Computed values

r²SCAN predicts that La3Pt6Ga2 [Im-3m] has a La 5d contribution to N(EF) in states per eV per La atom of 0.76, a La 4f contribution to N(EF) in states per eV per La atom of 0.077, a Pt 5d contribution to N(EF) in states per eV per Pt atom of 0.19, a Ga 4s contribution to N(EF) in states per eV per Ga atom of 0.030 and a Ga 4p contribution to N(EF) in states per eV per Ga atom of 0.60.
HSE06 gives triclinic HoPSeS3 [P-1, triclinic] (remark: 4f levels left out) a calculated minimum vertical gap between the valence and conduction bands of 2.52 eV.
M06-SX gives hexagonal barium disilicide [P6/mmm, hexagonal] (ε_biax = -2% in the (11-20) plane) a mean density of states in a window of roughly ±0.2 eV centred on EF of 0.422 states/eV per atom, a mean Fermi speed of 8.393 10⁵ m/s, a strain energy of 5.262 meV/atom and an average in-plane stress (tensile positive) of -1.940 GPa.
r²SCAN predicts that CuNbO3Cl [P-1] has a formation energy per atom of -1.95 eV/atom.
r²SCAN predicts that orthorhombic CoNi2Pd6 [Fmmm, orthorhombic] has a fractional change in magnetic moment per fractional change in volume of 0.14 and a K of 182 GPa.
r²SCAN predicts that monoclinic Ti4Fe2Ga5 [P2/m, monoclinic] has a Vzz(Fe) of -3.04 ×10²¹ V/m² and a Fe-site field-gradient asymmetry parameter of 0.55.
r²SCAN predicts that Cd6Se5S [P31m] has a cell volume per atom of 28.3 A^3/atom.
r²SCAN predicts that monoclinic CsRbK2Cl4 [P2/m, monoclinic] has a unit cell dimension a of 8.008 Å, a lattice parameter b of 4.613 Å, a c-axis lattice parameter of 8.076 Å, a mass density of 2.584 g/cm3, an avg. NN distance rNN of 3.215 Å and an angle β between the conventional lattice vectors a and c of 109.2 deg.